Simulation summary

DFT-PBEsol run on LaGa2Si2 in P-3m1 finished: unit cell volume (Z = 1) = 106.0 Å³
DFT-r2SCAN run on Ti3NbPd8 in C2/m (remark: doubtful: this method may have relaxed the cell to another structure than the given one) finished: unit cell volume (24 atoms) = 369.2 Å³
DFT-r2SCAN run on Sr2Ag3Ga5 in Ibam finished: unit cell volume = 861.6 Å³, number of formula units Z = 4
r2SCAN+D3(BJ) run on LuSbI6 in C2 finished: unit cell volume (Z = 2) = 670.5 Å³
rev-vdW-DF2 run on Nb2Sn3S10 in C2/m finished: unit cell volume (Z = 2) = 677.2 Å³
DFT-r2SCAN run on Cs13Ag5F19 in P-1 finished: unit cell volume = 889.9 Å³, number of formula units Z = 1
DFT-r2SCAN run on Li2Pd2Sn in R3m finished: unit cell volume (hexagonal axes) = 923.4 Å³, number of formula units Z = 12
r2SCAN+rVV10 run on ZnN4H8Cl2 in C2/m finished: unit cell volume (Z = 2) = 275.1 Å³
PET-OMat-S (machine-learned potential) run on Zr2Ni3Sn2 in R3m finished: unit cell volume (hexagonal axes) = 362.6 Å³, number of atoms in the cell = 21
r2SCAN+rVV10+SOC run on CdSe in R-3m finished: unit cell volume (hexagonal axes) = 357.1 Å³, number of atoms in the cell = 12
DFT-HSE06 run on ScHgZnAl in F-43m finished: unit cell volume (16 atoms) = 294.8 Å³
DFT-r2SCAN run on Ag2HgSnTe4 in I-4 finished: unit cell volume (Z = 2) = 544.5 Å³
DFT-PBE run on tetragonal SiS2 finished: unit cell volume = 277.3 Å³, number of formula units Z = 4, volume per atom = 23.10 Å³
optPBE-vdW run on Hg4ZnS5 in I-4m2 finished: unit cell volume (20 atoms) = 517.9 Å³
optB88-vdW run on Pb2SeTe in R-3m finished: unit cell volume (hexagonal axes) = 811.6 Å³, number of formula units Z = 6
r2SCAN+rVV10 run on Hg2Zn5Se5 in Pm finished: unit cell volume = 853.2 Å³, number of formula units Z = 3
DFT-r2SCAN run on Zr3Ir2RhIn3 in P-62m finished: unit cell volume (Z = 1) = 169.3 Å³, volume per atom = 18.81 Å³
r2SCAN+rVV10 run on wulfenite (PbMoO4) in I41/a finished: unit cell volume = 353.5 Å³, number of formula units Z = 4, volume per atom = 14.73 Å³
DFT-PBE run on Hf2CO in R-3m finished: unit cell volume (hexagonal axes, 12 atoms) = 147.5 Å³, volume per atom = 12.29 Å³
DFT-PBEsol run on Cd3ZnTe4 in P3m1 finished: unit cell volume = 258.5 Å³, number of atoms in the cell = 8, volume per atom = 32.32 Å³
DFT-PBEsol run on CrAsSiO in P4/nmm finished: unit cell volume (Z = 2) = 138.0 Å³
optPBE-vdW run on PtTe5 in Cmmm finished: unit cell volume (12 atoms) = 376.1 Å³
BEEF-vdW run on SrAg2O2 in I41/amd finished: unit cell volume (20 atoms) = 357.2 Å³, volume per atom = 17.86 Å³
PBE+D3(BJ) run on K8SeS3 in Pm-3m finished: unit cell volume = 405.9 Å³, number of formula units Z = 1, volume per atom = 33.82 Å³
DFT-r2SCAN run on Mg4TlAs3 in P4/mmm finished: unit cell volume = 199.0 Å³, number of formula units Z = 1
DFT-r2SCAN run on Ti2VMo2 in R-3m finished: unit cell volume (hexagonal axes, Z = 3) = 231.4 Å³
r2SCAN+rVV10 run on V3Se2Te4 in P-6m2 finished: unit cell volume (9 atoms) = 223.5 Å³, volume per atom = 24.83 Å³
DFT (LDA) run on TaPd3 in P63/mmc finished: unit cell volume = 116.9 Å³, number of formula units Z = 2
optB88-vdW run on ZnSn3O4 in P4mm finished: unit cell volume = 145.2 Å³, number of formula units Z = 1
mBEEF run on θ-Al2O3 in C2/m finished: unit cell volume (20 atoms) = 186.8 Å³
DFT-r2SCAN run on In4NP3 in P3m1 finished: unit cell volume (Z = 1) = 184.6 Å³, volume per atom = 23.08 Å³
DFT-PBEsol run on InGaO3 in Cm finished: unit cell volume = 239.6 Å³, number of formula units Z = 4